Computed values

Within PBEsol+DMFT, Ti2AlN [R-3m, no. 166] is found to have a largest long-lived d-shell local moment in the paramagnetic state of 0.099 μB, a max. d-shell μ_inst of 1.551 μB and a quasiparticle mass enhancement of 1.187.

V6CN2 [P-31m] (on the lattice of Ta6CN2) was studied in PBEsol+DMFT, where its largest long-lived d-shell local moment in the paramagnetic state equals 0.350 μB, its max. d-shell μ_inst equals 1.953 μB and its quasiparticle mass enhancement equals 1.496.

Within PBEsol+DMFT, Zn13Fe2S6Se9 [P1, no. 1] (far pair) is found to have a largest long-lived d-shell local moment in the paramagnetic state of 3.843 μB and a max. d-shell μ_inst of 3.868 μB.

Within PBEsol+DMFT, Ba2RuZnO6 [Fm-3m, no. 225] (remark: not the ground state) is found to have a largest long-lived d-shell local moment in the paramagnetic state of 1.446 μB and a max. d-shell μ_inst of 2.106 μB.